[hybrid DFT (HSE06)] Tl₂TiF₆ in #225: calculated band gap = 5.05 eV